Calculated properties

formula & space group & theory & largest electronic linear electro-optic coefficient r^el [pm/V] \\
\hline
BaAg$_{2}$SiSe$_{3}$S & #8 & r2SCAN and r2SCAN+rVV10 & 1.36 \\